Calculated properties

- orthorhombic Ca2Au [Cmce, orthorhombic]: PET-MAD-S 1.6 (machine-learned potential) (remark: doubtful: it relaxed to a cell whose proportions differ from the given one's by over 8%) conventional cell volume 396.9 Å³, number of atoms in the cell 12
- tetragonal Ba2HfO4 [I4/mmm, tetragonal]: r2SCAN+SOC conventional cell volume (Z = 2) 233.9 Å³
- tetragonal SrGe2 [I41/amd, tetragonal]: r2SCAN meta-GGA conventional cell volume 305.2 Å³, number of atoms in the cell 12, volume per atom 25.43 Å³
- Cs2Ga2As2O [C2/m]: SevenNet-l3i5 (machine-learned potential) conventional cell volume (Z = 2) 395.6 Å³
- tetragonal BeGeAs2 [I-42d, tetragonal]: r2SCAN meta-GGA conventional cell volume 317.0 Å³, number of formula units Z 4, volume per atom 19.81 Å³
- hexagonal EuSi2 [P6/mmm, hexagonal]: r2SCAN meta-GGA (remark: not the ground state) conventional cell volume 61.32 Å³, number of formula units Z 1
- cubic Cs2MoZnF6 [Fm-3m, cubic]: MACE-MPA-0 (machine-learned potential) conventional cell volume (40 atoms) 984.0 Å³, volume per atom 24.60 Å³
- tetragonal Cu2GeAs2 [I-42d, tetragonal]: PBEsol+D3 conventional cell volume 360.3 Å³, number of formula units Z 4
- tetragonal Tl2InSbS4 [P-42m, tetragonal]: DFT-LDA conventional cell volume (16 atoms) 414.2 Å³
- hexagonal Ti4AlC3 [P63/mmc, hexagonal]: DFT (PBEsol) conventional cell volume (Z = 2) 189.0 Å³
- Cu3Au-type ZnPt3: DFT-LDA conventional cell volume 56.73 Å³, number of formula units Z 1, volume per atom 14.18 Å³
- cubic BaTaO3 [Pm-3m, cubic]: MACE-MPA-0 (machine-learned potential) conventional cell volume (Z = 1) 70.66 Å³, volume per atom 14.13 Å³
- monoclinic Tb2Ir2In [C2/c, monoclinic]: r2SCAN meta-GGA conventional cell volume 433.8 Å³, number of atoms in the cell 20, volume per atom 21.69 Å³
- TiGeSe [P4/nmm]: r2SCAN meta-GGA conventional cell volume 102.5 Å³, number of formula units Z 2
- monoclinic PdRu3Ge2Si2 [Pm, monoclinic]: r2SCAN meta-GGA conventional cell volume 114.8 Å³, number of atoms in the cell 8, volume per atom 14.35 Å³
- tetragonal Mg2Sc2Au4B [I4/mmm, tetragonal]: DFT (PBEsol) conventional cell volume 312.3 Å³, number of formula units Z 2
- triclinic PdICl [P-1, triclinic]: r2SCAN+rVV10 conventional cell volume (6 atoms) 171.3 Å³, volume per atom 28.55 Å³
- tetragonal CsY6Au14 [P4/mmm, tetragonal]: r2SCAN meta-GGA conventional cell volume (Z = 1) 482.6 Å³
- tetragonal Cs2IrFCl5 [I4mm, tetragonal]: SevenNet-0 (machine-learned potential) conventional cell volume (18 atoms) 565.9 Å³, volume per atom 31.44 Å³
- monoclinic ZrNb4 [C2/m, monoclinic]: r2SCAN meta-GGA conventional cell volume 189.0 Å³, number of atoms in the cell 10
- trigonal Ge3SeTe2 [P-3m1, trigonal]: PET-OMat-S (machine-learned potential) conventional cell volume (6 atoms) 153.6 Å³, volume per atom 25.60 Å³
- orthorhombic Pd5CuGa6 [Cmmm, orthorhombic]: r2SCAN meta-GGA conventional cell volume (Z = 2) 345.2 Å³, volume per atom 14.38 Å³
- rhombohedral WNb2Mo4 [R3m, rhombohedral]: PET-OMAD-S (machine-learned potential) conventional cell volume (hexagonal axes) 345.2 Å³, number of atoms in the cell 21
- Au(SeO3)Cl [P-1]: r2SCAN+rVV10 conventional cell volume (Z = 4) 420.7 Å³, volume per atom 17.53 Å³